Simulation summary

| compound | symmetry | theory | result |
|---|---|---|---|
| Cu4Bi5S10 | C2/m, no. 12 | r2SCAN meta-GGA | total DOS at the Fermi energy calculated with SOC 0.37 per eV per atom |
| HfCoIn | P-62m | r2SCAN meta-GGA | total DOS at the Fermi energy calculated with SOC 0.69 per eV per atom |
| CoTaTe3 | P21/m | r²SCAN+rVV10 | total DOS at the Fermi energy calculated with SOC 0.35 per eV per atom |
| Sn3Pd12Sb | P4/mmm, no. 123 | r2SCAN meta-GGA | total DOS at the Fermi energy calculated with SOC 0.22 per eV per atom |
| GaPt2YSi | P4/nmm, no. 129 | r2SCAN meta-GGA | total DOS at the Fermi energy calculated with SOC 0.49 per eV per atom |
| Li2Pd4HgGe | R-3m | r2SCAN meta-GGA | total DOS at the Fermi energy calculated with SOC 0.43 per eV per atom |
| Pt7La4 | C222, no. 21 | r2SCAN meta-GGA | total DOS at the Fermi energy calculated with SOC 0.54 per eV per atom; cohesive energy per atom with spin-orbit coupling (SOC) 5.81 eV atom⁻¹ |
| Pt4RhMg5 | P4/mmm, no. 123 | r2SCAN meta-GGA | total DOS at the Fermi energy calculated with SOC 0.30 per eV per atom; cohesive energy per atom with spin-orbit coupling (SOC) 4.23 eV atom⁻¹ |
| Bi2Y4TeSe | P2/m, no. 10 | r²SCAN+rVV10 | total DOS at the Fermi energy calculated with SOC 0.40 per eV per atom |
| Ga4AgPt3Sr2 | P-4m2, no. 115 | r2SCAN meta-GGA | total DOS at the Fermi energy calculated with SOC 0.50 per eV per atom |
| Ca3Pt2Zn4 | C2/m | r2SCAN meta-GGA | total DOS at the Fermi energy calculated with SOC 0.46 per eV per atom; cohesive energy per atom with spin-orbit coupling (SOC) 3.08 eV atom⁻¹ |
| CuMnSb2 | Amm2, no. 38 | r2SCAN meta-GGA | total DOS at the Fermi energy calculated with SOC 0.46 per eV per atom |